In₃YN₄ [Pm3̄m, No. 221] was studied in PET-OMAD-S (machine-learned potential), where its unit cell volume (8 atoms) equals 104.9 Å³ and its volume per atom equals 13.12 Å³.
Within r2SCAN+rVV10, ZrSF₂ [C2/m, No. 12] is found to have a unit cell volume of 267.5 Å³ and a number of atoms in the cell of 16.
Within r2SCAN meta-GGA, Au₄Mg₄Gd [I4/mmm, No. 139] is found to have a unit cell volume of 345.4 Å³, a number of formula units Z of 2 and a volume per atom of 19.19 Å³.
Within r2SCAN meta-GGA, SrCO₃ [P4₁2₁2, No. 92] is found to have a unit cell volume (Z = 4) of 257.8 Å³.
Within r2SCAN+rVV10, BaLiHTe [P3m1, No. 156] is found to have a unit cell volume (Z = 1) of 93.76 Å³ and a volume per atom of 23.44 Å³.
Within r2SCAN meta-GGA, Cd₂SrBa [R3m, No. 160] is found to have a unit cell volume (hexagonal axes) of 510.8 Å³ and a number of formula units Z of 3.
Within SevenNet-l3i5 (machine-learned potential), PbSi₂CGe₂ [Imm2, No. 44] is found to have a unit cell volume of 246.2 Å³ and a number of formula units Z of 2.
Within GGA-PBEsol, HfTiNb4Mn2P4 [Pm] is found to have a unit cell volume (12 atoms) of 171.2 Å³.
ZrRu [R3̄m, No. 166] was studied in r2SCAN meta-GGA, where its unit cell volume (hexagonal axes, Z = 3) equals 104.0 Å³.
Within r2SCAN meta-GGA, Ta3BC2 [I41/amd] is found to have a unit cell volume of 538.6 Å³ and a number of formula units Z of 8.
Within MACE-MPA-0 (machine-learned potential), W₂Nb [Fmmm, No. 69] is found to have a unit cell volume of 200.5 Å³ and a number of atoms in the cell of 12.
La3O3Se [C2/m] was studied in r2SCAN meta-GGA, where its unit cell volume (Z = 4) equals 610.4 Å³.
Within r2SCAN meta-GGA, Mg₂BaO₃ [P3̄m1, No. 164] is found to have a unit cell volume of 76.32 Å³ and a number of atoms in the cell of 6.
Within r2SCAN meta-GGA, Ca₇Ba₃ [C2/m, No. 12] is found to have a unit cell volume of 983.0 Å³ and a number of formula units Z of 2.
Within r2SCAN+rVV10, Sr₂Li₂C₆Se₃ [P3̄m1, No. 164] is found to have a unit cell volume of 234.1 Å³, a number of formula units Z of 1 and a volume per atom of 18.01 Å³.
Within rSCAN, Sn₂Pd [Fm3̄m, No. 225] is found to have a unit cell volume of 272.4 Å³ and a number of formula units Z of 4.